First-principles data

Calculations on amorphous Hf0.9La0.1O1.95 on 4H-SiC with dielectric-dependent PBE0 (remark: a learned potential made the glass) yield a calculated insulator bandgap E_g of 6.077 eV. Calculations on amorphous Al0.9La0.1O1.5 on InGaAs2 with dielectric-dependent PBE0 (remark: a learned potential made the glass; this method failed its lab check) yield a calculated insulator bandgap E_g of 7.063 eV.